Computed values

| Formula | Space group | Case | Functional | Result |
|---|---|---|---|---|
| lanthanum aluminum germanide (La3AlGe3) | Imm2 | - | r2SCAN | shear modulus G 42.1 GPa; modulus of elasticity in tension 105 GPa; ν 0.25; mass density 6.10 g/cc; bulk modulus under hydrostatic loading 68.2 GPa; A_U 0.61 |
| CsScNpS5 | Cmcm | - | r2SCAN+rVV10 | number of electrons in occupied 5p states per Cs atom 6.0; cesium 5p band centre (filled states only, valence band top at zero) -8.49 eV; number of electrons in occupied 3d states per Sc atom 1.6; number of electrons in occupied 6d states per Np atom 2.4; number of electrons in occupied 5f states per Np atom 3.9; neptunium 5f band centre (filled states only, valence band top at zero) -1.30 eV |
| Ba2In2O5 | Ima2 | +2% uniaxial strain along [010] | r2SCAN | longest Ba–X distance (X = first-shell neighbor) 2.874 Å; mean transverse normal strain -0.637 % |
| indium aluminum nitride (In2AlN3) | Cmc21 | Sn replacing In (Sn_In) | DD-RSH-CAM | trap level E_t − E_v (+/0) 2.30 eV; trap depth E_c − E_t (+/0) 0.02 eV |
| K2Pu2SnS6 | C2/m | - | r2SCAN+rVV10 | ΔE_hull 58 meV per atom; cohesive energy 4.37 eV/atom; mass density 4.74 g/cc; ΔE_f with SOC -1.517 eV/atom |
| gadolinium gold silicide (GdAu2Si2) | I4/mmm | (103) surface, top layer Au, then Si | r2SCAN | perpendicular relaxation of the outermost gold atoms away from the slab's central plane -0.33 Å |
| magnesium oxide (MgO) | - | F–Na defect pair (F_O–Na_Mg) | r2SCAN | pairing energy (> 0 is attractive) for (F_O-Na_Mg)^× from F_O^• + Na_Mg′ 0.79 eV |
| Cu2SiSe3 (010)/BiOI (001) junction | - | - | r2SCAN+rVV10 with HSE06 band edges | hole barrier from the film into the substrate 1.36 eV; electron barrier from the substrate into the film 0.763 eV |